{"formula": "CuC4N3", "sg": "R-3c", "xc": "r²SCAN+rVV10", "magnetic moment [μB per formula unit]": 0.00}
{"formula": "LiCu3Si", "sg": "R3m, No. 160", "xc": "r2SCAN", "magnetic moment [μB per formula unit]": 0.00}
{"formula": "PdNi5", "sg": "P-6m2", "xc": "OFR2", "remark": "another spin order may be lower", "magnetic moment [μB per formula unit]": 3.66}
{"formula": "FePd (iron palladium)", "sg": "R-3m, No. 166", "xc": "PBEsol", "magnetic moment [μB per formula unit]": 3.19}
{"formula": "L21 MnNi2In", "xc": "r2SCAN", "magnetic moment [μB per formula unit]": 4.94}
{"formula": "Ag2Se (silver selenide)", "sg": "P2_1/c, No. 14", "xc": "r²SCAN+rVV10", "magnetic moment [μB per formula unit]": 0.00}
{"formula": "CdZnAs4", "sg": "F222, No. 22", "xc": "HSE06", "magnetic moment [μB per formula unit]": 0.00}
{"formula": "NaLaOsH6", "sg": "F-43m, No. 216", "xc": "r2SCAN", "magnetic moment [μB per formula unit]": 0.00}
{"formula": "Gd2TaNbO8", "sg": "P2, No. 3", "xc": "r2SCAN", "remark": "another spin order may be lower", "magnetic moment [μB per formula unit]": 14.00}
{"formula": "Ru5PdGa6", "sg": "Immm, No. 71", "xc": "r2SCAN", "magnetic moment [μB per formula unit]": 0.00}
{"formula": "BaGa2F8", "sg": "P4/mmm, No. 123", "xc": "r²SCAN+rVV10", "magnetic moment [μB per formula unit]": 0.00}
{"formula": "CdGeP2S6", "sg": "Pc", "xc": "r²SCAN+rVV10", "magnetic moment [μB per formula unit]": 0.00}
{"formula": "Tl2CaTe2", "sg": "R-3m, No. 166", "xc": "rev-vdW-DF2", "magnetic moment [μB per formula unit]": 0.00}
{"formula": "Cs3GdSb2O6", "sg": "P-3m1, No. 164", "xc": "r2SCAN", "magnetic moment [μB per formula unit]": 7.00}
{"formula": "CrH3 (chromium trihydride)", "sg": "Pm-3n, No. 223", "xc": "PBE", "magnetic moment [μB per formula unit]": 2.13}
{"formula": "Hf2AlSi2", "sg": "P4/mbm, No. 127", "xc": "r²SCAN+rVV10", "magnetic moment [μB per formula unit]": 0.00}
{"formula": "SbBr3", "sg": "Pnma", "xc": "r²SCAN+rVV10", "magnetic moment [μB per formula unit]": 0.00}
{"formula": "La4FeZn", "sg": "C2/c", "xc": "r2SCAN", "magnetic moment [μB per formula unit]": 0.86}
{"formula": "NiCoO2(OH)2", "sg": "P1, No. 1", "xc": "r²SCAN+U+rVV10", "magnetic moment [μB per formula unit]": 1.00}
{"formula": "YAlTeO6", "sg": "P312, No. 149", "xc": "r2SCAN", "magnetic moment [μB per formula unit]": 0.00}
{"formula": "RbPbF3 (rubidium lead fluoride)", "sg": "Pnma, No. 62", "xc": "r2SCAN", "magnetic moment [μB per formula unit]": 0.00}
{"formula": "Ca2ZrO4", "sg": "Pbam", "xc": "r²SCAN+rVV10", "magnetic moment [μB per formula unit]": 0.00}
{"formula": "WMnFeAl", "sg": "F-43m, No. 216", "xc": "r2SCAN", "magnetic moment [μB per formula unit]": 0.00}
{"formula": "V5MoSi2", "sg": "P4_2/mcm, No. 132", "xc": "PBE", "magnetic moment [μB per formula unit]": 0.00}